Calculated properties

Within r2SCAN meta-GGA, Rb2LiTlCl6 [Fm-3m] (remark: without LO-TO splitting) is found to have a highest optical phonon frequency at Γ of 281 1/cm.
Within r²SCAN+rVV10, Tl2C2O4 [P2_1/c] (remark: without LO-TO splitting) is found to have a highest optical phonon frequency at Γ of 1587 1/cm.